When Ag$_2$MnGeSe$_4$ in #31 is calculated with r²SCAN+rVV10, the magnetic moment is 0.0 μB/atom.
We ran DFT (r2SCAN) on Pb3Mg3(TeO6)(PO4)2 in P321 (remark: signs depend on the cell's orientation) and found that its second-harmonic coefficient (d11) is -4.42 pm/V.
We ran BEEF-vdW on PdNiGe$_2$ in #11 and found that its density of states within about 0.2 eV of the Fermi level is 0.360 states/eV per atom.
When BaAgAsS$_3$ in #12 is calculated with r²SCAN+rVV10, the electron effective mass is 0.58 m_e.